{"compound": "TiRu6Si5", "space_group": "Cmmm", "method": "MACE-MPA-0 (machine-learned potential)", "bulk modulus [GPa]": 302}